First-principles data

Formula & Symmetry & Functional & Cell volume [Å³] & Number of atoms in the cell & Volume per atom [Å³] \\
\hline
Al5GaN6 & C2/m & SevenNet-l3i5 (machine-learned potential) & 206.6 & 24 & 8.607 \\